Simulation summary

According to DFT (r2SCAN), hexagonal TiBeSi (P6$_3$/mmc) has an electrical resistivity of a square nanowire 8 nm wide at 300 K (r2SCAN) of 29.6 uOhm cm.